Calculated properties

Task: estimate the r2SCAN result for Gd2OS2 (P21/c).
Answer: heat capacity Cv at 50 K 29.0 J/(mol K), heat capacity Cv at 100 K 65.0 J/(mol K), heat capacity Cv at 200 K 99.5 J/(mol K), heat capacity Cv at 298 K 111.5 J/(mol K), heat capacity Cv at 600 K 121.0 J/(mol K) and heat capacity Cv at 1000 K 123.5 J/(mol K)

Task: estimate the r2SCAN+rVV10 result for K2Se3 (Cmc21, #36).
Answer: heat capacity Cv at 50 K 61.0 J/(mol K), heat capacity Cv at 100 K 97.5 J/(mol K), heat capacity Cv at 200 K 116.5 J/(mol K), heat capacity Cv at 298 K 121.0 J/(mol K), heat capacity Cv at 600 K 123.5 J/(mol K) and heat capacity Cv at 1000 K 124.5 J/(mol K)

Task: estimate the r2SCAN+U result for Ba2MnHfO6 (Fm-3m).
Answer: heat capacity Cv at 50 K 32 J/(mol K), heat capacity Cv at 100 K 89 J/(mol K), heat capacity Cv at 200 K 166 J/(mol K), heat capacity Cv at 298 K 202 J/(mol K), heat capacity Cv at 600 K 235 J/(mol K) and heat capacity Cv at 1000 K 244 J/(mol K)

Q: What does r2SCAN give for Nd2O2(CN2) (P-3m1)?
A: The heat capacity Cv at 50 K is 22.4 J/(mol K), the heat capacity Cv at 100 K is 60.9 J/(mol K), the heat capacity Cv at 200 K is 107.1 J/(mol K), the heat capacity Cv at 298 K is 129.5 J/(mol K), the heat capacity Cv at 600 K is 154.7 J/(mol K) and the heat capacity Cv at 1000 K is 165.2 J/(mol K).

Task: estimate the r2SCAN result for HgY (Pm-3m, #221).
Answer: heat capacity Cv at 50 K 31.6 J/(mol K), heat capacity Cv at 100 K 43.4 J/(mol K), heat capacity Cv at 200 K 48.0 J/(mol K), heat capacity Cv at 298 K 49.0 J/(mol K), heat capacity Cv at 600 K 49.6 J/(mol K) and heat capacity Cv at 1000 K 49.8 J/(mol K)

Task: estimate the r2SCAN result for O13P3Sr5 (P63/m, #176).
Answer: heat capacity Cv at 50 K 86 J/(mol K), heat capacity Cv at 100 K 195 J/(mol K), heat capacity Cv at 200 K 311 J/(mol K), heat capacity Cv at 298 K 376 J/(mol K), heat capacity Cv at 600 K 466 J/(mol K) and heat capacity Cv at 1000 K 500 J/(mol K)

Q: What does r2SCAN give for F4Pd (Fdd2, #43)?
A: The heat capacity Cv at 50 K is 19.0 J/(mol K), the heat capacity Cv at 100 K is 46.5 J/(mol K), the heat capacity Cv at 200 K is 81.5 J/(mol K), the heat capacity Cv at 298 K is 99.0 J/(mol K), the heat capacity Cv at 600 K is 117.0 J/(mol K) and the heat capacity Cv at 1000 K is 122.0 J/(mol K).

Task: estimate the r2SCAN+rVV10 result for Ag2H12N4O4S (P-421c, #114).
Answer: heat capacity Cv at 50 K 71 J/(mol K), heat capacity Cv at 100 K 126 J/(mol K), heat capacity Cv at 200 K 207 J/(mol K), heat capacity Cv at 298 K 264 J/(mol K), heat capacity Cv at 600 K 370 J/(mol K) and heat capacity Cv at 1000 K 444 J/(mol K)

Q: What does r2SCAN give for orthorhombic O2Re?
A: The heat capacity Cv at 50 K is 4.5 J/(mol K), the heat capacity Cv at 100 K is 17.1 J/(mol K), the heat capacity Cv at 200 K is 38.7 J/(mol K), the heat capacity Cv at 298 K is 52.2 J/(mol K), the heat capacity Cv at 600 K is 67.5 J/(mol K) and the heat capacity Cv at 1000 K is 72.0 J/(mol K).
As measured, O2Re (phase not stated) has a heat capacity of 54.4 J/(mol K) (298 K).

Q: What does r2SCAN give for Al6C3N2 (R-3m, #166)?
A: The heat capacity Cv at 50 K is 6 J/(mol K), the heat capacity Cv at 100 K is 42 J/(mol K), the heat capacity Cv at 200 K is 123 J/(mol K), the heat capacity Cv at 298 K is 177 J/(mol K), the heat capacity Cv at 600 K is 242 J/(mol K) and the heat capacity Cv at 1000 K is 262 J/(mol K).

Q: What does r2SCAN give for Cu3Au-type InZr3?
A: The heat capacity Cv at 50 K is 34.4 J/(mol K), the heat capacity Cv at 100 K is 72.4 J/(mol K), the heat capacity Cv at 200 K is 91.6 J/(mol K), the heat capacity Cv at 298 K is 96.0 J/(mol K), the heat capacity Cv at 600 K is 98.8 J/(mol K) and the heat capacity Cv at 1000 K is 99.6 J/(mol K).

Q: What does r2SCAN give for BeLa3S7Sb (P63, #173)?
A: The heat capacity Cv at 50 K is 83 J/(mol K), the heat capacity Cv at 100 K is 173 J/(mol K), the heat capacity Cv at 200 K is 250 J/(mol K), the heat capacity Cv at 298 K is 274 J/(mol K), the heat capacity Cv at 600 K is 293 J/(mol K) and the heat capacity Cv at 1000 K is 296 J/(mol K).

Task: estimate the r2SCAN+rVV10 result for ordered Mg0.75Hg0.25Te (P-43m, #215).
Answer: heat capacity Cv at 50 K 21.8 J/(mol K), heat capacity Cv at 100 K 34.8 J/(mol K), heat capacity Cv at 200 K 44.6 J/(mol K), heat capacity Cv at 298 K 47.4 J/(mol K), heat capacity Cv at 600 K 49.2 J/(mol K) and heat capacity Cv at 1000 K 49.6 J/(mol K)

Task: estimate the r2SCAN result for KV5S8 (Cm).
Answer: heat capacity Cv at 50 K 55 J/(mol K), heat capacity Cv at 100 K 158 J/(mol K), heat capacity Cv at 200 K 273 J/(mol K), heat capacity Cv at 298 K 311 J/(mol K), heat capacity Cv at 600 K 339 J/(mol K) and heat capacity Cv at 1000 K 346 J/(mol K)

Task: estimate the r2SCAN+rVV10 result for AsO4P (Pnma, #62).
Answer: heat capacity Cv at 50 K 16.8 J/(mol K), heat capacity Cv at 100 K 41.4 J/(mol K), heat capacity Cv at 200 K 75.6 J/(mol K), heat capacity Cv at 298 K 97.8 J/(mol K), heat capacity Cv at 600 K 129.6 J/(mol K) and heat capacity Cv at 1000 K 141.0 J/(mol K)

Q: What does r2SCAN+rVV10 give for Ca2MgSbAs (Cmc21)?
A: The heat capacity Cv at 50 K is 38.0 J/(mol K), the heat capacity Cv at 100 K is 81.5 J/(mol K), the heat capacity Cv at 200 K is 110.0 J/(mol K), the heat capacity Cv at 298 K is 117.5 J/(mol K), the heat capacity Cv at 600 K is 123.0 J/(mol K) and the heat capacity Cv at 1000 K is 124.0 J/(mol K).

Task: estimate the r2SCAN result for F4LaRb (Pnma, #62).
Answer: heat capacity Cv at 50 K 34.2 J/(mol K), heat capacity Cv at 100 K 80.4 J/(mol K), heat capacity Cv at 200 K 123.0 J/(mol K), heat capacity Cv at 298 K 136.2 J/(mol K), heat capacity Cv at 600 K 146.4 J/(mol K) and heat capacity Cv at 1000 K 148.2 J/(mol K)

Task: estimate the r2SCAN+rVV10 result for Ba3GdInS6 (R-3c, #167).
Answer: heat capacity Cv at 50 K 91 J/(mol K), heat capacity Cv at 100 K 180 J/(mol K), heat capacity Cv at 200 K 242 J/(mol K), heat capacity Cv at 298 K 258 J/(mol K), heat capacity Cv at 600 K 271 J/(mol K) and heat capacity Cv at 1000 K 273 J/(mol K)

Q: What does r2SCAN+rVV10 give for In3Te2Se (I4/mmm)?
A: The heat capacity Cv at 50 K is 93.0 J/(mol K), the heat capacity Cv at 100 K is 130.8 J/(mol K), the heat capacity Cv at 200 K is 144.6 J/(mol K), the heat capacity Cv at 298 K is 147.6 J/(mol K), the heat capacity Cv at 600 K is 148.8 J/(mol K) and the heat capacity Cv at 1000 K is 149.4 J/(mol K).

Q: What does r2SCAN+rVV10 give for Hg2Ge2As3P (C2)?
A: The heat capacity Cv at 50 K is 72.8 J/(mol K), the heat capacity Cv at 100 K is 127.2 J/(mol K), the heat capacity Cv at 200 K is 172.8 J/(mol K), the heat capacity Cv at 298 K is 186.4 J/(mol K), the heat capacity Cv at 600 K is 196.0 J/(mol K) and the heat capacity Cv at 1000 K is 198.4 J/(mol K).

Task: estimate the r2SCAN+rVV10 result for CuInTe2 (I-42d, #122).
Answer: heat capacity Cv at 50 K 45.6 J/(mol K), heat capacity Cv at 100 K 77.2 J/(mol K), heat capacity Cv at 200 K 93.2 J/(mol K), heat capacity Cv at 298 K 96.8 J/(mol K), heat capacity Cv at 600 K 98.8 J/(mol K) and heat capacity Cv at 1000 K 99.6 J/(mol K)

Task: estimate the r2SCAN+U result for orthorhombic CoO3Tm.
Answer: heat capacity Cv at 50 K 12.0 J/(mol K), heat capacity Cv at 100 K 32.5 J/(mol K), heat capacity Cv at 200 K 70.0 J/(mol K), heat capacity Cv at 298 K 92.0 J/(mol K), heat capacity Cv at 600 K 114.5 J/(mol K) and heat capacity Cv at 1000 K 121.0 J/(mol K)

Task: estimate the r2SCAN+rVV10 result for CsNdTe3Zn (Cmcm, #63).
Answer: heat capacity Cv at 50 K 87.0 J/(mol K), heat capacity Cv at 100 K 126.6 J/(mol K), heat capacity Cv at 200 K 142.8 J/(mol K), heat capacity Cv at 298 K 146.4 J/(mol K), heat capacity Cv at 600 K 148.8 J/(mol K) and heat capacity Cv at 1000 K 149.4 J/(mol K)

Task: estimate the r2SCAN result for O6RbScSe2 (P63mc, #186).
Answer: heat capacity Cv at 50 K 54 J/(mol K), heat capacity Cv at 100 K 104 J/(mol K), heat capacity Cv at 200 K 163 J/(mol K), heat capacity Cv at 298 K 195 J/(mol K), heat capacity Cv at 600 K 231 J/(mol K) and heat capacity Cv at 1000 K 242 J/(mol K)

Task: estimate the r2SCAN+rVV10 result for InS (P63/mmc, #194).
Answer: heat capacity Cv at 50 K 16.2 J/(mol K), heat capacity Cv at 100 K 29.2 J/(mol K), heat capacity Cv at 200 K 42.0 J/(mol K), heat capacity Cv at 298 K 46.0 J/(mol K), heat capacity Cv at 600 K 48.8 J/(mol K) and heat capacity Cv at 1000 K 49.6 J/(mol K)
In experiments on InS (Pnnm), the heat capacity is 11.502 cal/(mol K) (298 K).

Q: What does r2SCAN+U give for Cl8Li6V (Fm-3m, #225)?
A: The heat capacity Cv at 50 K is 75 J/(mol K), the heat capacity Cv at 100 K is 208 J/(mol K), the heat capacity Cv at 200 K is 315 J/(mol K), the heat capacity Cv at 298 K is 345 J/(mol K), the heat capacity Cv at 600 K is 366 J/(mol K) and the heat capacity Cv at 1000 K is 372 J/(mol K).

Task: estimate the r2SCAN result for MoO4Sn (I41md, #109).
Answer: heat capacity Cv at 50 K 10.8 J/(mol K), heat capacity Cv at 100 K 39.6 J/(mol K), heat capacity Cv at 200 K 87.0 J/(mol K), heat capacity Cv at 298 K 112.8 J/(mol K), heat capacity Cv at 600 K 138.6 J/(mol K) and heat capacity Cv at 1000 K 145.2 J/(mol K)

Q: What does r2SCAN give for Au2BaGeS4 (C2221, #20)?
A: The heat capacity Cv at 50 K is 76.0 J/(mol K), the heat capacity Cv at 100 K is 121.6 J/(mol K), the heat capacity Cv at 200 K is 167.2 J/(mol K), the heat capacity Cv at 298 K is 183.2 J/(mol K), the heat capacity Cv at 600 K is 195.2 J/(mol K) and the heat capacity Cv at 1000 K is 197.6 J/(mol K).

Q: What does r2SCAN give for cubic O7V2Zr (Pa-3, #205)?
A: The heat capacity Cv at 50 K is 39 J/(mol K), the heat capacity Cv at 100 K is 88 J/(mol K), the heat capacity Cv at 200 K is 151 J/(mol K), the heat capacity Cv at 298 K is 184 J/(mol K), the heat capacity Cv at 600 K is 226 J/(mol K) and the heat capacity Cv at 1000 K is 240 J/(mol K).

Task: estimate the r2SCAN result for Na2PdC2 (P-3m1).
Answer: heat capacity Cv at 50 K 30.0 J/(mol K), heat capacity Cv at 100 K 61.5 J/(mol K), heat capacity Cv at 200 K 91.0 J/(mol K), heat capacity Cv at 298 K 103.0 J/(mol K), heat capacity Cv at 600 K 114.5 J/(mol K) and heat capacity Cv at 1000 K 119.5 J/(mol K)

Q: What does r2SCAN give for Si2V (Fddd, #70)?
A: The heat capacity Cv at 50 K is 3.0 J/(mol K), the heat capacity Cv at 100 K is 20.4 J/(mol K) and the heat capacity Cv at 600 K is 71.1 J/(mol K).

Q: What does r2SCAN give for alpha-BaF6Zr?
A: The heat capacity Cv at 50 K is 39.2 J/(mol K), the heat capacity Cv at 100 K is 87.2 J/(mol K), the heat capacity Cv at 200 K is 145.6 J/(mol K), the heat capacity Cv at 298 K is 170.4 J/(mol K), the heat capacity Cv at 600 K is 191.2 J/(mol K) and the heat capacity Cv at 1000 K is 196.8 J/(mol K).